Simulation summary

Task: estimate the PET-OMat-S (machine-learned potential) result for zinc-blende SnGe.
Answer: cell volume V 240.0 Å³ and number of formula units Z 4